DFT results

AgRbTe (P6₃/mmc) by r2SCAN meta-GGA → minimum optical phonon frequency ω_min at the Γ point (imaginary modes negative) 36.63 1/cm